Calculated properties

Calculations on NaGaBr3 (No. 11) with r²SCAN+rVV10 yield a m_h at 10° to [001] of 1.5 m₀, a hole effective mass along the b axis of 8.7 m₀ and a hole effective mass m_h* at 10° from the (100) normal of 14 m₀.

With r²SCAN+rVV10, we obtain for C7H14BiNO2S2 (No. 4) a hole effective mass along the b axis of 1.4 m₀, a hole effective mass along [100] of 3.5 m₀ and a hole effective mass perpendicular to the ab plane of 49 m₀.

With DFT (r2SCAN), we obtain for Na2HI (P4/nmm) an in-plane (ab) hole effective mass of 3.4 m₀ and a hole effective mass along [001] of 9.0 m₀.

With r²SCAN+rVV10, we obtain for C15H12N6O3Zn (No. 2) an effective hole mass 5° away from the [1−10] direction of 1.6 m₀, an effective hole mass 14° away from the [110] direction of 14 m₀ and a hole effective mass perpendicular to the ab plane of 40 m₀.

With r²SCAN+U, we obtain for CaBi2NiO6 (No. 14) a hole effective mass at 11° from the c* axis of 1.8 m₀, a hole effective mass along the b axis of 3.8 m₀ and a hole effective mass m_h* at 11° from [100] of 6.5 m₀.

With DFT (r2SCAN), we obtain for Ba3CaTc2O9 (P-3m1) an in-plane (ab) hole effective mass of 2.1 m₀ and a hole effective mass along [001] of 16 m₀.

With r²SCAN+rVV10, we obtain for K2NaAgSe2 (Ibam) a hole effective mass along [001] of 0.88 m₀ and a hole effective mass along [100] of 1.2 m₀.

With r²SCAN+U+rVV10, we obtain for KNaFe2Cl8 (No. 12) a hole effective mass along the b axis of 3.9 m₀, a hole effective mass along a* of 6.9 m₀ and a hole effective mass along [001] of 25 m₀.

With r²SCAN+rVV10, we obtain for Nb3ICl7 (No. 156) an in-plane (ab) hole effective mass of 3.8 m₀ and a hole effective mass along [001] of 19 m₀.

With DFT (r2SCAN), we obtain for Cs3Ir2O6 (No. 148) a hole effective mass along [001] of 0.62 m₀.

With r²SCAN+rVV10, we obtain for NaTl2PaSe4 (No. 10) a hole effective mass at 2° from the c* axis of 0.35 m₀, a hole effective mass along the b axis of 1.3 m₀ and a hole effective mass m_h* at 2° from [100] of 2.3 m₀.

With DFT (r2SCAN), we obtain for K2TiSi3O9·H2O (P212121) a hole effective mass along [100] of 7.8 m₀, a hole effective mass along the b axis of 35 m₀ and a hole effective mass along [001] of 37 m₀.

Calculations on C11H11NO6 (No. 2) with r²SCAN+rVV10 yield a hole effective mass along [100] of 1.5 m₀.

With r²SCAN+rVV10, we obtain for C6H16AuBF4N4 (C2/c) a hole effective mass along [001] of 0.25 m₀.

With r²SCAN+U+rVV10, we obtain for WP5O15 (P21/m) a hole effective mass along [100] of 4.2 m₀.

Calculations on PtInF6 (No. 12) with r²SCAN+rVV10 yield a m_h at 13° to [001] of 3.9 m₀ and a hole effective mass m_h* at 13° from the (100) normal of 8.8 m₀.